Calculated properties

Calculations on Ta₃Ti (space group Cmcm) with PBEsol yield a unit cell volume (16 atoms) of 277.2 Å³.